Calculated properties

| compound | space group | system | method | Abbe number V_d |
|---|---|---|---|---|
| GaBr₂O₄(ClO₂) | P1 | gap: HSE06, wavelength: 589, thickness: 500 | an independent-particle absorption spectrum (r2SCAN, shifted to HSE06's gap) | 28.8 |
| CdCN₂ | R3̄m | gap: HSE06, wavelength: 589, thickness: 500 | an independent-particle absorption spectrum (r2SCAN, shifted to HSE06's gap) | 27.7 |